Simulation summary

r²SCAN gives Sr6Y2Al4O15 in No. 5 a gap slope with pressure of 58.0 meV/GPa, a computed gap slope with log volume of -5.93 eV, a computed least direct gap slope with log volume of -5.61 eV and a hydrostatic bulk modulus of 102 GPa.
r²SCAN predicts that Pd8Se in I4/mmm has an interband ε2 (3 eV) of 9.7 and an interband ε2 (5 eV) of 4.6.
r²SCAN predicts that Mo2Mn6P3 in Pmmn has a resistivity times mean free path along worst axis of 46.6 ×10⁻¹⁶ Ω m².
r²SCAN gives AgGaGeO4 in No. 82 a bulk over shear modulus of 3.42, a longitudinal sound speed of 4.55 km/s, a transverse sound speed of 2.09 km/s, a mean sound speed of 2.35 km/s, a Debye temperature of 286 K and a minimum lattice thermal conductivity of 0.81 W/(m K).
r2SCAN+U gives NiMnSbO6 in P-31c a plasma frequency of 1.37 eV, a rms Fermi velocity of 1.36 ×10⁵ m/s, a resistivity times mean free path of 37.7 ×10⁻¹⁶ Ω m², a lowest plasma frequency of 1.25 eV, a highest plasma frequency of 1.59 eV and a resistivity times mean free path along best axis of 30.0 ×10⁻¹⁶ Ω m².
r²SCAN gives Ti3Nb13 in No. 38 an interband ε2 (3 eV) of 17 and an interband ε2 (5 eV) of 15.
r²SCAN predicts that LaPtCu4 in No. 216 has an energy of formation of -0.3 eV per atom.
r2SCAN+U gives La2CoGeO6 in No. 14 (at 600 K) a frequency below which heat is carried in 100 nm grains (50%) of 63 cm-1 and a frequency below which heat is carried in 100 nm grains (90%) of 381 cm-1.
r²SCAN predicts that Ta2CuZn3 in No. 194 has an elastic constant (C11) of 299 GPa, an elastic constant (C12) of 99.9 GPa, an elastic constant (C13) of 119 GPa, an elastic constant (C33) of 295 GPa and an elastic constant (C44) of 90.6 GPa.
HSE06 predicts that a Sc3S2(0001) slab in No. 167 (5.8 Å film) has a density of states within about 0.2 eV of the Fermi level of 0.510 states/eV per atom.
r2SCAN+rVV10 predicts that CdC2O2N2H6I2 in No. 2 has a bulk modulus of 16 GPa.
r²SCAN predicts that a LaYAg2Sn2(10-12) slab in No. 156 (terminated by Sn over LaYAg) has a work function of 3.9 eV.